Calculated properties

Within r²SCAN, Al3Ni2U (P6/mmm, no. 191) is found to have a Fermi-level DOS projected onto U 6d orbitals (per eV per U atom) of 0.32, a Fermi-level DOS projected onto U 5f orbitals (per eV per U atom) of 1.09, a Fermi-level DOS projected onto Ni 3d orbitals (per eV per Ni atom) of 0.31 and a Fermi-level DOS projected onto Al 3p orbitals (per eV per Al atom) of 0.19.

Cl6Mg2Ni (C2/m, no. 12) was studied in r2SCAN+U+rVV10 shifted to the HSE06 gap, where its principal refractive index at 589 nm (27° from a) equals 1.76, its refractive index at 589 nm at 42° to the c axis equals 1.80 and its b-axis refractive index at 589 nm equals 1.81.

Hole carriers in cubic antiperovskite AsCa3N was studied in r2SCAN + SOC (remark: The undoped crystal's own electrons and holes change the coefficient by 10 μV/K or more up to 10¹⁸ per cm³ at 900 K, and the second set's often at heavier doping and lower temperature too. Those values hang on the gap, and on giving electrons and holes the same relaxation time. r2SCAN usually makes a gap too narrow. HSE06 gives these bands a gap of 1.44 eV), where its S at carrier concentration 1e+18 cm⁻³ and T = 600 K equals 525 μV/K, its S at carrier concentration 1e+19 cm⁻³ and T = 600 K equals 330 μV/K, its S at carrier concentration 1e+20 cm⁻³ and T = 600 K equals 164 μV/K and its S at carrier concentration 1e+21 cm⁻³ and T = 600 K equals 59 μV/K.

Rb2AuSb (Cmcm) was studied in r2SCAN+rVV10, where its hole eff. mass (b direction) equals 1.4 m0, its hole effective mass along [100] equals 2.7 m0 and its mh* along c equals 3.0 m0.

Within r²SCAN, Pt3SbY (I4mm, no. 107) is found to have a 5p-projected electron count per Sb site in the occupied bands of 3.4 and an antimony 5p band centre (filled states only, Fermi level at zero) of -4.56 eV.

Within r²SCAN, Ba6O12Ru2Zn (C2/m, no. 12) (at 300 kelvin) is found to have a third-order anharmonic force in classically sampled thermal configurations as a percent of the harmonic force of 17 and a Γ_4ph as a percentage of Γ_total for heat-carrying phonons of 7.

CdHgS4Zn2 (P-42m, no. 111) (+5.4% [110]/[001] shear strain) was studied in PBEsol, where its strain energy per atom equals 6.724 meV atom⁻¹ and its shear stress equals 1.822 GPa.

Within r2SCAN+U, SrCaCuF6 (C2/c) is found to have a convex hull distance ΔE_hull of 96 meV atom⁻¹ and a D_calc of 3.65 g/cm3.

antiperovskite AlCYb3 was studied in r²SCAN, where its D_calc equals 7.601 g/cm3.

Within r2SCAN+rVV10, a Pna21 ZnSiN2(010)/P2/c GdTaO4(001) junction is found to have an ideal work of separation of 2.71 J/m², a minimum interfacial distance of 1.65 angstrom and an interface dipole barrier of -0.0631 eV.

Ca2Ni3Pt (R-3m, no. 166) was studied in r²SCAN, where its net magnetization equals 0.092 T and its spin polarization at EF equals -10 %.

Within r2SCAN+U, NiO8P2Sn (P21/m, no. 11) is found to have an rms atomic displacement of nickel per Cartesian direction at 0 K of 0.042 angstrom, an rms atomic displacement of tin per Cartesian direction at 0 K of 0.031 angstrom, an rms atomic displacement of phosphorus per Cartesian direction at 0 K of 0.039 angstrom and an rms atomic displacement of oxygen per Cartesian direction at 0 K of 0.055 angstrom.

Al2As2InN (P3m1, no. 156) (-0.5% (0001) biaxial strain) was studied in rMS-RPBEl, where its strain energy per atom equals 0.648 meV atom⁻¹ and its mean in-plane stress σ∥ (positive = tensile) equals -0.872 GPa.

Ba3Ge2MnO8 (P-3m1, no. 164) was studied in r2SCAN+U, where its convex hull distance ΔE_hull equals 4 meV atom⁻¹ and its D_calc equals 5.71 g/cm3.

Within r²SCAN, C2Nb3Sn2V (P3m1, no. 156) is found to have a mean atomic volume of 15 Å^3/atom.

As3O13Sr5 (P63/m, no. 176) was studied in r²SCAN, where its ∂Eg/∂p equals -21.7 meV/GPa, its computed slope of Eg versus the natural logarithm of volume equals 1.59 eV, its computed derivative of the smallest direct gap with respect to ln V equals 1.59 eV, its normalized volume derivative of the magnetic moment, (V/M)(dM/dV) equals 0.05 and its inverse volume compressibility equals 73.3 GPa.